First-principles data

## LiYP4O12 (space group #15)
r2SCAN meta-GGA results
C_v(50 K): 38 J/(mol K)
C_v(100 K): 106 J/(mol K)
C_v(200 K): 212 J/(mol K)
C_v(298 K): 279 J/(mol K)
C_v(600 K): 380 J/(mol K)
C_v(1000 K): 419 J/(mol K)

## BaScS2F (space group #123)
r2SCAN meta-GGA results
C_v(50 K): 33.0 J/(mol K)
C_v(100 K): 70.5 J/(mol K)
C_v(200 K): 103.5 J/(mol K)
C_v(298 K): 114.0 J/(mol K)
C_v(600 K): 122.0 J/(mol K)
C_v(1000 K): 123.5 J/(mol K)

## β-B2O3
r2SCAN meta-GGA results
C_v(50 K): 1.0 J/(mol K)
C_v(100 K): 9.0 J/(mol K)
C_v(200 K): 32.5 J/(mol K)
C_v(298 K): 55.5 J/(mol K)
C_v(600 K): 95.5 J/(mol K)
C_v(1000 K): 112.5 J/(mol K)
expt.: B2O3 (α (hexagonal), P3121): heat capacity 62.93 J/(mol K) (single crystal)

## L12 Pt3In (space group Pm-3m)
r2SCAN meta-GGA results
C_v(50 K): 46.8 J/(mol K)
C_v(100 K): 79.2 J/(mol K)
C_v(200 K): 94.0 J/(mol K)
C_v(298 K): 97.2 J/(mol K)
C_v(600 K): 99.2 J/(mol K)
C_v(1000 K): 99.6 J/(mol K)

## MgIn2F8 (space group #12)
r2SCAN meta-GGA results
C_v(50 K): 41 J/(mol K)
C_v(100 K): 108 J/(mol K)
C_v(200 K): 192 J/(mol K)
C_v(298 K): 230 J/(mol K)
C_v(600 K): 262 J/(mol K)
C_v(1000 K): 270 J/(mol K)

## HoSI (space group Pmmn)
r2SCAN+rVV10 results
C_v(50 K): 32.1 J/(mol K)
C_v(100 K): 52.5 J/(mol K)
C_v(200 K): 66.9 J/(mol K)
C_v(298 K): 71.1 J/(mol K)
C_v(600 K): 73.8 J/(mol K)
C_v(1000 K): 74.4 J/(mol K)

## GaAl2CrS6 (space group #15)
r2SCAN meta-GGA results
C_v(50 K): 39 J/(mol K)
C_v(100 K): 106 J/(mol K)
C_v(200 K): 185 J/(mol K)
C_v(298 K): 215 J/(mol K)
C_v(600 K): 240 J/(mol K)
C_v(1000 K): 246 J/(mol K)

## Y2VO4(PO4) (space group #119)
r2SCAN meta-GGA results
C_v(50 K): 26 J/(mol K)
C_v(100 K): 88 J/(mol K)
C_v(200 K): 166 J/(mol K)
C_v(298 K): 209 J/(mol K)
C_v(600 K): 266 J/(mol K)
C_v(1000 K): 286 J/(mol K)

## HgBeS2 (space group Pna21)
r2SCAN meta-GGA results
C_v(50 K): 24.4 J/(mol K)
C_v(100 K): 44.4 J/(mol K)
C_v(200 K): 72.0 J/(mol K)
C_v(298 K): 84.4 J/(mol K)
C_v(600 K): 95.2 J/(mol K)
C_v(1000 K): 98.0 J/(mol K)

## AuIrS2 (space group R-3m)
r2SCAN meta-GGA results
C_v(50 K): 26.4 J/(mol K)
C_v(100 K): 47.6 J/(mol K)
C_v(200 K): 75.2 J/(mol K)
C_v(298 K): 86.8 J/(mol K)
C_v(600 K): 96.0 J/(mol K)
C_v(1000 K): 98.4 J/(mol K)

## Hf2ZrNi4Bi4 (space group I-42m)
r2SCAN meta-GGA results
C_v(50 K): 94 J/(mol K)
C_v(100 K): 190 J/(mol K)
C_v(200 K): 248 J/(mol K)
C_v(298 K): 262 J/(mol K)
C_v(600 K): 272 J/(mol K)
C_v(1000 K): 273 J/(mol K)

## PbSnTe2 (space group R-3m)
r2SCAN+rVV10 results
C_v(50 K): 69.6 J/(mol K)
C_v(100 K): 90.4 J/(mol K)
C_v(200 K): 97.2 J/(mol K)
C_v(298 K): 98.8 J/(mol K)
C_v(600 K): 99.6 J/(mol K)
C_v(1000 K): 99.6 J/(mol K)

## Rb2Na4Co2O5 (space group P42/mnm)
r2SCAN+U results
C_v(50 K): 83 J/(mol K)
C_v(100 K): 176 J/(mol K)
C_v(200 K): 254 J/(mol K)
C_v(298 K): 285 J/(mol K)
C_v(600 K): 312 J/(mol K)
C_v(1000 K): 320 J/(mol K)

## Al2Te2Se (space group #44)
r2SCAN+rVV10 results
C_v(50 K): 45.5 J/(mol K)
C_v(100 K): 75.5 J/(mol K)
C_v(200 K): 104.0 J/(mol K)
C_v(298 K): 114.0 J/(mol K)
C_v(600 K): 122.0 J/(mol K)
C_v(1000 K): 123.5 J/(mol K)

## BaMgTe2 (space group Pnma)
r2SCAN+rVV10 results
C_v(50 K): 54.0 J/(mol K)
C_v(100 K): 80.0 J/(mol K)
C_v(200 K): 93.6 J/(mol K)
C_v(298 K): 96.8 J/(mol K)
C_v(600 K): 99.2 J/(mol K)
C_v(1000 K): 99.6 J/(mol K)

## UGeO4 (space group I41/a)
r2SCAN+U results
C_v(50 K): 18.0 J/(mol K)
C_v(100 K): 48.6 J/(mol K)
C_v(200 K): 90.6 J/(mol K)
C_v(298 K): 113.4 J/(mol K)
C_v(600 K): 138.0 J/(mol K)
C_v(1000 K): 145.2 J/(mol K)